Ca5SnBr6 [#12]; r2SCAN+rVV10; net magnetization 0.00 Bohr magnetons per atom
Ba2Cd3Al [#194]; r2SCAN+rVV10; net magnetization 0.00 Bohr magnetons per atom
Ho2TiO5 [#62]; DFT (r2SCAN) (remark: 4f moments left out); net magnetization 0.00 Bohr magnetons per atom
Li2S [Pnma]; r2SCAN+rVV10; net magnetization 0.00 Bohr magnetons per atom